Computed values

At the r²SCAN level, TaWMo$_{4}$ [P$\bar{3}$m1, #164] shows a ΔH$_{f}$ of -0.1 eV/atom.
According to r2SCAN+rVV10, Ag2AlCl6 [C2/c] has a ΔH$_{f}$ of -1.2 eV/atom.
According to r²SCAN, a substitutionally disordered alloy of Hf(Mn$_{1-x}$Al$_{x}$)$_{2}$ (x = 0.75) [P6$_{3}$/mmc, #194] has a ΔH$_{f}$ of -0.5 eV/atom.
According to r²SCAN, Nb$_{3}$Fe$_{8}$Ga [P3m1, #156] has a ΔH$_{f}$ of 0.0 eV/atom.
At the r2SCAN+SOC level, TiMo$_{3}$C$_{2}$N$_{2}$ [I4/mmm, #139] (remark: doubtful: it includes the strain energy of another functional's geometry) shows a ΔH$_{f}$ of -0.4 eV/atom.
According to TM, In3Al2As4Sb [R3m] has a ΔH$_{f}$ of -0.2 eV/atom.
According to r²SCAN, Ca16TiSi7O32 [P1] has a ΔH$_{f}$ of -3.3 eV/atom.
According to r²SCAN, Ca$_{2}$HgF$_{6}$ [Immm, #71] has a ΔH$_{f}$ of -3.4 eV/atom.
According to LDA, MgPt$_{2}$ [Pnma, #62] (remark: doubtful: it includes the strain energy of another functional's geometry) has a ΔH$_{f}$ of -0.7 eV/atom.
According to LDA, LuCuP$_{2}$Se$_{6}$ [P$\bar{3}$1c, #163] (remark: doubtful: it includes the strain energy of another functional's geometry) has a ΔH$_{f}$ of -0.5 eV/atom.
According to GGA-PBEsol, SnGe [P6$_{3}$mc, #186] has a ΔH$_{f}$ of 0.0 eV/atom.
At the r2SCAN+rVV10 level, Cd$_{2}$Zn$_{2}$S$_{3}$Se [Fmm2, #42] (remark: doubtful: it includes the strain energy of another functional's geometry) shows a ΔH$_{f}$ of -0.9 eV/atom.
According to r²SCAN, LaFe$_{6}$Si$_{6}$ [P6/mmm, #191] has a ΔH$_{f}$ of -0.2 eV/atom.
At the r²SCAN level, ThCoSi [I4$_{1}$md, #109] shows a ΔH$_{f}$ of -0.6 eV/atom.
According to rVV10, Y$_{2}$SeO$_{5}$ [Aem2, #39] has a ΔH$_{f}$ of -2.7 eV/atom.
At the r2SCAN+rVV10 level, TlYI$_{4}$ [C2/m, #12] shows a ΔH$_{f}$ of -1.3 eV/atom.
According to GGA-PBEsol, Ba$_{5}$TaSb$_{3}$O$_{15}$ [P3m1, #156] has a ΔH$_{f}$ of -2.4 eV/atom.
At the r2SCAN+rVV10 level, KGaCl$_{3}$ [P2$_{1}$/c, #14] shows a ΔH$_{f}$ of -1.7 eV/atom.
At the r²SCAN level, CaGeN$_{2}$ [Pna2$_{1}$, #33] shows a ΔH$_{f}$ of -0.8 eV/atom.
According to r²SCAN, TiMoZn$_{4}$ [F$\bar{4}$3m, #216] has a ΔH$_{f}$ of -0.2 eV/atom.
According to rev-vdW-DF2, iridarsenite (iridium diarsenide) has a ΔH$_{f}$ of -0.4 eV/atom.
At the r²SCAN level, a substitutionally disordered alloy of Ru$_{x}$Ni$_{1-x}$Si (x = 0.75) [P2$_{1}$3, #198] shows a ΔH$_{f}$ of -0.6 eV/atom.
According to GGA-PBEsol, TlTaF$_{8}$ [Amm2, #38] has a ΔH$_{f}$ of -2.6 eV/atom.
At the r2SCAN+U level, PbMnPuO5 [P-1] shows a ΔH$_{f}$ of -2.2 eV/atom.
At the r2SCAN+U level, Li6CoOF6 [C2/m] shows a ΔH$_{f}$ of -2.9 eV/atom.
At the r2SCAN+rVV10 level, InPSe₂S₂ [#5] shows a ΔH$_{f}$ of -0.4 eV/atom.
At the r2SCAN+rVV10 level, nitrosonium hexafluoroarsenate [Pa$\bar{3}$, #205] shows a ΔH$_{f}$ of -1.8 eV/atom.
According to BEEF-vdW, antiperovskite Co$_{3}$PdN has a ΔH$_{f}$ of 0.0 eV/atom.
At the GGA-PBEsol level, SrCuMnSe$_{3}$ [P2$_{1}$/m, #11] shows a ΔH$_{f}$ of -0.8 eV/atom.
At the r2SCANh level, Cs$_{2}$SnAs$_{2}$ [Ibam, #72] shows a ΔH$_{f}$ of -0.6 eV/atom.
According to r²SCAN, Bi$_{2}$SnO$_{5}$ [Pnma, #62] has a ΔH$_{f}$ of -1.4 eV/atom.
At the r2SCAN+rVV10 level, CaNpCl6 [R-3] shows a ΔH$_{f}$ of -2.4 eV/atom.